Simulation summary

ScPtPdZn (#119) by PET-OMAD-S (machine-learned potential) -> unit cell volume 122.5 Å³, number of atoms in the cell 8
In$_{4}$GaBN$_{6}$ (#143) by AM05 -> volume of the unit cell (Z = 1) 155.6 Å³
cubic CsSrCl$_{3}$ (#221) by MACE-MPA-0+D3(BJ) (machine-learned potential) -> volume of the unit cell 180.9 Å³, number of formula units Z 1
PbCu(OH)$_{4}$ (#1) by r2SCAN meta-GGA -> conventional cell volume 109.4 Å³, number of formula units Z 1
Nb$_{2}$CN (#129) by DFT (PBEsol) -> unit-cell volume 86.02 Å³, number of formula units Z 2
Tl$_{3}$AsSe$_{3}$ (#160) by r2SCAN+rVV10 -> conventional cell volume (hexagonal axes) 604.0 Å³, number of atoms in the cell 21
rock-salt LiCl (Fm-3m) by r2SCAN meta-GGA -> volume of the unit cell (Z = 4) 132.0 Å³
Ti$_{4}$AuC$_{2}$Sb (#187) by r2SCAN meta-GGA -> cell volume (Z = 1) 114.9 Å³
NaSrSn$_{2}$O$_{6}$ (#65) by MACE-MPA-0 (machine-learned potential) -> cell volume V 270.1 Å³, number of atoms in the cell 20
BiTiSiO$_{5}$ (#2) by r2SCAN+U+rVV10 -> conventional cell volume (32 atoms) 441.6 Å³
Au$_{3}$Ge (#225) by r2SCAN meta-GGA -> unit-cell volume (16 atoms) 285.8 Å³
AgAu$_{2}$TaTe$_{4}$ (#111) by r2SCAN+rVV10 -> cell volume (8 atoms) 244.6 Å³
LiZnAsO$_{4}$ (#82) by AM05 -> volume of the unit cell 184.6 Å³, number of atoms in the cell 14
K$_{2}$TlAc$_{3}$Se$_{6}$ (#12) by r2SCAN+rVV10 -> conventional cell volume (Z = 2) 813.4 Å³
Fe$_{3}$O$_{4}$ (#12) by HSE06 hybrid DFT -> volume of the unit cell (56 atoms) 599.8 Å³
Fe$_{2}$Mn (#164) by MEAM (force field) -> volume of the unit cell 35.74 Å³, number of atoms in the cell 3
Zr$_{3}$CN$_{2}$ (#164) by DFT (PBEsol) -> unit cell volume (Z = 1) 72.72 Å³, volume per atom 12.12 Å³
In$_{2}$Ga$_{3}$O$_{7}$ (#194) by r2SCAN meta-GGA -> unit cell volume (24 atoms) 288.2 Å³, volume per atom 12.01 Å³
AuInAg$_{2}$ (#99) by HISS+SOC -> volume of the unit cell 74.94 Å³, number of atoms in the cell 4, volume per atom 18.74 Å³
Sr$_{2}$Pd$_{2}$Ag (#15) by r2SCAN meta-GGA -> unit cell volume (20 atoms) 487.8 Å³
CsAsCl$_{6}$ (#216) by PET-OMat-S (machine-learned potential) -> cell volume V 1183 Å³, number of atoms in the cell 32
ZrTiN2 (P4/mmm) by DFT (PBE) -> unit cell volume 44.07 Å³, number of formula units Z 1
Ga3PAs2 (P3m1) by GFN1-xTB (tight binding) -> cell volume (Z = 1) 141.1 Å³
AuGa (#11) by r2SCAN meta-GGA -> unit-cell volume 213.1 Å³, number of atoms in the cell 12, volume per atom 17.76 Å³
KCuTe (#194) by r2SCAN+SOC -> unit cell volume (Z = 2) 171.9 Å³, volume per atom 28.65 Å³
KWSbO$_{6}$ (#46) by r2SCAN meta-GGA -> unit cell volume (Z = 4) 547.6 Å³
Co$_{3}$Pt$_{5}$ (#25) by r2SCAN meta-GGA -> unit cell volume 111.5 Å³, number of formula units Z 1
Sc$_{3}$InN$_{4}$ (#166) by DFT (PBE) -> conventional cell volume (hexagonal axes) 284.8 Å³, number of formula units Z 3, volume per atom 11.87 Å³
Lu$_{2}$Po$_{2}$Te (#166) by HSE06+D3 -> conventional cell volume (hexagonal axes) 484.2 Å³, number of atoms in the cell 15
ordered Hf$_{0.5}$Zr$_{0.5}$O$_{2}$ (#11) by SevenNet-l3i5 (machine-learned potential) -> unit cell volume 138.2 Å³, number of atoms in the cell 12
Ca2MgS3 (P-3m1) by r2SCAN meta-GGA -> cell volume V (6 atoms) 127.3 Å³
MgGaB4 (P6/mmm) by r2SCAN meta-GGA -> unit cell volume 55.72 Å³, number of atoms in the cell 6